{"formula": "ZrNi2In5", "sg": "I4/mmm", "xc": "MACE-MPA-0 (machine-learned potential)", "compression modulus [GPa]": 88}
{"formula": "YZnAsO", "sg": "#166", "case": "600 K", "xc": "DFT (r2SCAN)", "third-order anharmonic force in classically sampled thermal configurations as a percent of the harmonic force": 26, "percentage share of four-phonon interactions in the scattering of heat-conducting phonons": 14, "Wigner coherence term as a percentage of total κL": 10}